When hole-type charge carriers in CuGa₂AsSe₂ in I-4m2, no. 119 is calculated with HSE06 with spin–orbit coupling, the Seebeck coefficient at 300 K (doping 1e+18 per cm³) is 451 μV/K, the Seebeck coefficient at 300 K (doping 1e+19 per cm³) is 269 μV/K, the Seebeck coefficient at 300 K (doping 1e+20 per cm³) is 128 μV/K and the Seebeck coefficient at 300 K (doping 1e+21 per cm³) is 47 μV/K.

We ran DFT (r2SCAN) on Ti₄CuAlN₂ in P-6m2, no. 187 and found that its states at the Fermi level is 0.53 per eV per atom.